Simulation summary

* In₆ZrY₅ [No. 12]: r2SCAN unit cell volume 614.2 Å³, number of atoms in the cell 24
* ReGa2Sn [P42/mnm]: r2SCAN+rVV10 unit cell volume (16 atoms) 314.2 Å³
* Li₂FrAs [No. 59]: BLYP unit cell volume (8 atoms) 241.5 Å³, volume per atom 30.19 Å³
* HfTi3Si8 [Imm2]: MACE-MPA-0 (machine-learned potential) unit cell volume (24 atoms) 355.1 Å³
* Pb₃CuNb₁₂ [No. 202]: HSE06 unit cell volume 1177 Å³, number of formula units Z 4
* RaRb₂H₄ [No. 122]: r2SCAN+rVV10 unit cell volume 614.3 Å³, number of formula units Z 4
* LaYCu2O4 [P2/m]: MACE-MPA-0 (machine-learned potential) unit cell volume 136.9 Å³, number of formula units Z 1
* H-type La₂Si₂O₇: MACE-MPA-0 (machine-learned potential) unit cell volume 599.8 Å³, number of atoms in the cell 44
* Mo₂PN₄ [No. 227]: r2SCAN+rVV10 unit cell volume 547.1 Å³, number of formula units Z 8
* Pb3HgSeTe3 [Amm2]: PET-OMAD-S (machine-learned potential) unit cell volume 510.0 Å³, number of formula units Z 2, volume per atom 31.87 Å³
* NiZrAs [No. 194]: PET-OMat-S (machine-learned potential) unit cell volume (6 atoms) 96.94 Å³
* Ba2Au [Amm2]: r2SCAN unit cell volume 266.9 Å³, number of atoms in the cell 6, volume per atom 44.49 Å³
* SnIn₂Ag₉ [No. 10]: MACE-MPA-0 (machine-learned potential) unit cell volume (12 atoms) 230.1 Å³
* Pd₅MnP [No. 123]: HSE06 unit cell volume 104.8 Å³, number of formula units Z 1
* MgAgSn [F-43m]: r2SCAN unit cell volume (Z = 4) 272.1 Å³
* ZnMgO₂ [No. 46]: rigid-ion Morse (force field) unit cell volume 380.2 Å³, number of formula units Z 8